We ran HSEsol on NiPt5Fe2 [I4/mmm] (remark: another spin order may be lower) and found that its total magnetic moment is 10.88 μB per formula unit.
When Y3NiSb3 [P4/nmm] is calculated with DFT (PBEsol), the magnetic moment per formula unit is 0.00 μB.
We ran hybrid DFT (HSE06) on MnIrCoPb [Imm2] (remark: another spin order may be lower) and found that its magnetic moment per formula unit is 5.73 μB.
When Cr4AlSnC2 [P-6m2] is calculated with DFT (PBEsol) (remark: another spin order may be lower), the magnetic moment per formula unit is 0.96 μB.
We ran r²SCAN+U+rVV10 on KAg2MoCl8 [P-1] and found that its net moment per formula unit is 1.00 μB.
When Cs2CuAuBr6 [P42/mnm] is calculated with r²SCAN+rVV10, the net magnetic moment is 0.00 μB per formula unit.
We ran r²SCAN+rVV10 on Cs2Li2NiO4 [P-1] and found that its magnetic moment is 0.00 μB/formula unit.
When TlZnGaO4 [R3m] is calculated with DFT (r2SCAN), the total magnetic moment per formula unit is 0.00 μB.
We ran r²SCAN+rVV10 on Cs2Te [Pnma] and found that its total magnetic moment per formula unit is 0.00 μB.
When Ta9WRe3Ru2 [I4mm] is calculated with DFT (r2SCAN), the magnetic moment is 0.00 μB per formula unit.
When Ba6Mg23 [Fm-3m] is calculated with DFT (r2SCAN), the total magnetic moment is 0.88 μB/formula unit.
We ran DFT (r2SCAN) on Fe2Pd2PtAl [P2/m] and found that its total spin moment is 0.00 μB/formula unit.